First-principles data

## tetragonal CoFeSe2 (space group P-4m2, No. 115)
r²SCAN+rVV10 results
crystallographic density D_x: 5.61 g/cm3
cohesive energy: 4.12 eV atom⁻¹

## Th2SnPo (space group R-3m)
r2SCAN results
ΔH_f: -0.77 eV atom⁻¹

## tetragonal LiMnN (space group P42/mmc, No. 131)
r2SCAN results
crystallographic density D_x: 4.24 g/cm3
energy above the lowest-energy combination of other phases: 105 meV/atom
cohesive energy: 3.69 eV atom⁻¹

## hexagonal LuCl3 (lutetium(III) chloride) (space group P63/m, No. 176)
DD-r²SCANH with spin-orbit coupling results
offset of the lowest direct gap above the band gap computed with DD-r²SCANH: 0.00 eV

## BaPb2F6 (space group I4/mmm)
r²SCAN+rVV10 results
static dielectric constant κ: 24.6

## TiWCo6 (space group P-6m2)
PBEsol results
bulk modulus: 278 GPa

## orthorhombic Ba2Mn2SbAs3 (space group Imm2, No. 44)
r²SCAN+rVV10 results
crystallographic density D_x: 5.75 g/cm3
energy above the lowest-energy combination of other phases: 14 meV/atom
cohesive energy: 3.89 eV atom⁻¹

## Co3Sb2O6 (space group P-1)
r²SCAN+U results
calculated smallest direct band-gap energy E_g,dir: 2.59 eV